Task: estimate the PBEsol with the coupling to phonons result for La₃OsSi₂ (lanthanum osmium silicide) (Pnma).
Answer: electronic specific heat coefficient γ 28.55 mJ/(mol K²)

Task: estimate the PBEsol with the coupling to phonons result for Th₄CSe₃ (R3̄m).
Answer: electronic specific heat coefficient γ 17.84 mJ/(mol K²)

Task: estimate the PBEsol with the coupling to phonons result for beta-SrSi₂ (I4₁/amd).
Answer: electronic specific heat coefficient γ 2.74 mJ/(mol K²)